Calculations on TlNO3 [Pnma, no. 62] with r²SCAN+rVV10 yield a cell volume V of 298.0 Å³, a number of atoms in the cell of 20 and a volume per atom of 14.90 Å³.